Calculated properties

| Compound | Space group | Case | Method | Work function [eV] |
|---|---|---|---|---|
| Ir2Bi2O7 pyrochlore | - | (110) surface, terminated by 2 O over BiIr | r²SCAN | 4.68 |
| Mo5Ge3 | I4/mcm, No. 140 | (110) surface, terminated by 2 Mo over Ge | r²SCAN | 4.45 |
| Cu3NiSr3 | C2/m, No. 12 | (100) surface, NSP calculation | r²SCAN | 2.53 |
| Sn3Cu2 | - | (0001)-cut slab, around 13 angstroms thick, outermost tin swapped out for indium | r²SCAN | 4.05 |